DFT results

1. Ag1 S1 Sb1 Te1 (C2/m): vdW-DF3-opt2 net magnetic moment 0.00 μB per formula unit
2. Cu1 O4 Os1 (Cmmm): HSE total magnetic moment 0.00 μB per formula unit